DFT results

At the r2SCAN level, MnCu<sub>15</sub>Au<sub>4</sub> [P4/mmm, #123] shows a magnetic moment of 0.00 μ_B/atom.